Within r2SCAN+rVV10, Sr2RhCu intermetallic (R3m, #160) is found to have an E_exf per unit area of 45.0 meV Å⁻², an exfoliation energy per atom of 175 meV/atom, a density of states D(EF) of the free-standing layer of 0.94 per eV per atom, a monolayer WF of 2.82 eV and a layer height h from lowest to highest nucleus of 3.77 angstrom. Within r2SCAN, Reuss's bound at 300 K, iron aluminum nitride (FeAlN2) (P-4m2, #115) is found to have a bulk modulus in the Reuss approximation at T = 300 K from the r2SCAN meta-GGA of 186.8 GPa. TiNbAs2 (P-3m1) was studied in r2SCAN, where its Nb NQCC (absolute value) equals 59.4 MHz, its frequency of the uppermost Nb NQR line equals 9.89 MHz, its principal EFG component Vzz at the As site equals -0.45 ×10²¹ V/m², its (Vxx − Vyy)/Vzz at the As site equals 0.02, its As NQCC (absolute value) equals 3.38 MHz and its frequency of the uppermost As NQR line equals 1.69 MHz. VFeCoZn (F-43m) was studied in SevenNet-l3i5 (machine-learned potential), where its ΔEf equals -0.2 eV atom⁻¹. Within PET-OMat-S (machine-learned potential), magnesium mercury zinc sulfide (MgHgZnS3) (Pmm2, #25) (remark: without LO-TO splitting) is found to have a highest optical phonon frequency at Γ of 371 cm⁻¹. Y3PtZn2 intermetallic (P4/mmm, #123) was studied in r2SCAN, where its ΔEf equals -0.7 eV atom⁻¹. Within PBEsol, lanthanum scandium indium nitride (LaSc3InN5) (Imm2, #44) is found to have a min. optical phonon freq. at Γ (imag. as negative) of 40.60 cm⁻¹. Within PET-OMat-S (machine-learned potential), lithium barium bismuth phosphide (Li2BaBiP) (I4mm, #107) is found to have a min. optical phonon freq. at Γ (imag. as negative) of 73.87 cm⁻¹. Within r2SCAN, Hg3Tl4Pb intermetallic (Im-3m, #229) is found to have a volumetric mass density of 11.71 g/cc, a formation energy with respect to competing phases of 16 meV/atom, a crystal binding energy relative to isolated atoms of 1.57 eV atom⁻¹ and a total density of states (TDOS) at EF of 0.43 per eV per atom. Within r2SCAN, ScPtSn (P-62m) is found to have a ρλ product along the least favorable axis of 198 ×10⁻¹⁶ Ω m². Within r2SCAN, Zr2VRh5 (Pbam) is found to have a shortest V–Rh bond length of 2.54 angstrom and a shortest Zr–Rh bond length of 2.69 angstrom. ZrZnAl intermetallic (Imma, #74) was studied in r2SCAN, where its ħω_p equals 2.74 eV, its vF,rms equals 3.19 ×10⁵ m/s, its interconnect figure of merit ρλ equals 23.0 ×10⁻¹⁶ Ω m², its smallest principal plasma frequency equals 2.58 eV, its largest intraband plasma frequency equals 2.85 eV and its electrical resistivity times electron mean free path (ρ·λ) for transport along the best axis equals 20.6 ×10⁻¹⁶ Ω m².